DFT results

formula & symmetry & system & method & result \\
\hline
InRhMg$_{2}$ & P6$_{3}$/mmc & - & r2SCAN & shear modulus 25.4 GPa; Young's modulus (Y) 69.2 GPa; lateral contraction ratio ν 0.36; volumetric mass density 5.75 g cm⁻³; bulk modulus B 81.8 GPa; elastic anisotropy index Aᵁ 0.93 \\
Nb$_{8}$Sr$_{7}$BaO$_{24}$ & Pm$\bar{3}$m & - & r2SCAN & volume per atom 13 Å3/atom \\
Na2Y2B2TeO10 & P21/c & - & r2SCAN & electric field gradient (EFG) V$_{zz}$ at sodium nuclei -1.02 ×10²¹ V/m²; sodium electric field gradient (EFG) asymmetry parameter 0.35; magnitude of the Na quadrupole coupling constant 2.57 MHz; frequency of the uppermost Na NQR line 1.31 MHz; electric field gradient (EFG) V$_{zz}$ at yttrium nuclei -4.07 ×10²¹ V/m²; yttrium electric field gradient (EFG) asymmetry parameter 0.37 \\
VZrSi & P4/nmm & - & r2SCAN & bulk resistivity times mean free path along the axis where the product is largest 37.8 ×10⁻¹⁶ Ω m² \\
CuCa$_{2}$(001) surface & Pnma & Ca-terminated, with Ca and Cu beneath & r2SCAN+rVV10 & work function 3.0 eV \\
Zn$_{2}$Zr$_{7}$HfMg$_{2}$ & I4mm & +1% uniaxial strain along [001] & MACE-MPA-0 (machine-learned potential) & lowest zone-centre optic mode frequency (negative when imaginary) 66.21 cm^-1 \\
Y8NSe3S3 & R-3m & - & r2SCAN & incompressibility 84 GPa \\
BaAl(BO3)F2 & P-62c & - & r2SCAN & rms vibrational amplitude of barium in the c direction at 298 K 0.087 Å; u$_{rms}$,⊥c(Ba, 298 K) 0.089 Å; rms vibrational amplitude of aluminum in the c direction at 298 K 0.085 Å; u$_{rms}$,⊥c(Al, 298 K) 0.072 Å; rms vibrational amplitude of boron in the c direction at 298 K 0.092 Å; u$_{rms}$,⊥c(B, 298 K) 0.071 Å \\